| formula | space group | theory | result | measured |
|---|---|---|---|---|
| Ta3O6N | Cc, monoclinic | HSE06 | calculated least direct gap 3.23 eV | - |
| LiBaScP2 | I-4m2, tetragonal | HSEsol | calculated least direct gap 1.58 eV; density 3.65 g/cm³; energy above competing phases 60 meV/atom | - |
| KCuO | Cmcm, orthorhombic | HSE06 | calculated least direct gap 2.56 eV; density 2.98 g/cm³ | KCuO (KAgO type, I-4m2): density = 3.27 g/cm³ (directly measured density) |
| HBO2 | Pc, monoclinic | r2SCAN+rVV10 | calculated least direct gap 7.80 eV | - |
| BiCl2F | Pnma | HSE06 | calculated least direct gap 4.22 eV | - |
| Pb2Al2O5 | C2, monoclinic | HSE06 | calculated least direct gap 3.36 eV; density 6.05 g/cm³; energy above competing phases 122 meV/atom | Pb2Al2O5 (cubic): density = 6650 kg/m³ |
| Cu3PS4 | P-43m, cubic | r2SCANh | calculated least direct gap 1.70 eV; density 3.14 g/cm³; energy above competing phases 199 meV/atom | - |
| Sr2Co2O5 | Cc | r2SCAN | calculated least direct gap 0.67 eV | - |
| Cs3Hg6Sn4F23 | C2/m, monoclinic | HSE06 | calculated least direct gap 3.61 eV | - |
| Ag2GaSe2I | Cc, monoclinic | r2SCAN+rVV10 | calculated least direct gap 1.03 eV | - |
| AgFe3Se5 | P1 | HSE06 | calculated least direct gap 1.60 eV; density 4.95 g/cm³ | - |
| Li5SbO5 | C2/m | HSE06 | calculated least direct gap 5.49 eV | - |
| 8H-SiC | P63mc | PBE | calculated least direct gap 2.86 eV | SiC (3C, F-43m): smallest direct gap = 6.0 eV (298 K) |
| CoF3 | Ibam, orthorhombic | HSE06 | calculated least direct gap 4.10 eV; density 3.56 g/cm³ | CoF3 (hexagonal, R-3c): density = 3.88 g/cm³ |
| K2Mg2TeO6 | C2/m, monoclinic | HSE06 | calculated least direct gap 5.27 eV | - |
| Tl4Sn3O8 | P-3m1, trigonal | HSE06 | calculated least direct gap 3.31 eV; calculated band gap with spin-orbit coupling 2.97 eV | - |
| Rb2KAlCl6 | Fm-3m | r2SCAN+rVV10 | calculated least direct gap 5.51 eV | - |
| PbBi6Te10 | R-3m | HSE06+D3 | calculated least direct gap 0.64 eV; density 8.26 g/cm³; energy above competing phases 0 meV/atom | - |
| Na2CuAs | P63/mmc, hexagonal | HSE06 | calculated least direct gap 0.13 eV | - |
| RbSnF3 | P31c, trigonal | HSE06 | calculated least direct gap 5.50 eV | - |
| Cs6OTeBr2 | R3, rhombohedral | r2SCAN+rVV10 | calculated least direct gap 1.95 eV | - |
| Zn2GeS4 | I-4, tetragonal | HSE06 | calculated least direct gap 3.11 eV; density 3.74 g/cm³ | - |
| Cs5Lu3Cr2S10 | C2/m, monoclinic | r2SCAN+rVV10 | calculated least direct gap 2.11 eV | - |
| LiAuSe | Cmcm, orthorhombic | HSE06 | calculated least direct gap 2.75 eV | - |